When Ti2HfO6 (space group P21/c, no. 14) is calculated with DFT (r2SCAN), the cell volume V is 824.4 Å³ and the number of atoms in the cell is 72.
When Au2Ca5 (space group C2/c, no. 15) is calculated with MACE-MPA-0 (machine-learned potential), the unit cell volume is 893.9 Å³ and the number of formula units Z is 4.
We ran DFT-PBEsol on InSb (space group Immm, no. 71) and found that its volume of the conventional unit cell is 105.7 Å³ and its number of atoms in the cell is 4.
When MgGaAlO4 (space group Imma) is calculated with DFT (r2SCAN), the volume of the conventional unit cell (Z = 4) is 277.2 Å³ and the volume per atom is 9.900 Å³.
We ran WC on Pd2LaSr (space group P4/mmm, no. 123) and found that its volume of the conventional unit cell is 97.15 Å³ and its number of atoms in the cell is 4.
We ran WC on ScInGe2O7 (space group C2) and found that its unit cell volume (22 atoms) is 283.0 Å³.
We ran DFT (r2SCAN) on H3O5LiSe (space group P1, no. 1) and found that its unit cell volume (Z = 1) is 112.4 Å³.
We ran mBEEF on Ba3SiS5 (space group I4/mcm, no. 140) and found that its unit cell volume (Z = 4) is 997.0 Å³.
We ran GAM on Ru4Au5 (space group I4/mmm) and found that its volume of the conventional unit cell (18 atoms) is 295.7 Å³ and its volume per atom is 16.43 Å³.
When Nb4OTe9I4 (space group C2/c, no. 15) is calculated with r2SCAN+rVV10, the unit cell volume (72 atoms) is 2349 Å³.
When ZnHoCsTe3 (space group Cmcm, no. 63) is calculated with BEEF-vdW, the unit cell volume is 913.7 Å³ and the number of formula units Z is 4.
When TlRbS (space group P3m1, no. 156) is calculated with DFT (r2SCAN), the volume of the unit cell is 103.6 Å³, the number of formula units Z is 1 and the volume per atom is 34.52 Å³.